Simulation summary

tin arsenide (SnAs2) (space group Pbam), temperature: 900, bands: hse06, carriers: electrons, doping: 19 by strained cells' stresses (r2SCAN+rVV10) → AMSET input longitudinal modulus 43 GPa